## trigonal U2N2S (No. 164)
DFT-r2SCAN results
n(S 3p) per atom summed over filled states: 4.4
occupied S 3p band center relative to the Fermi level: -3.95 eV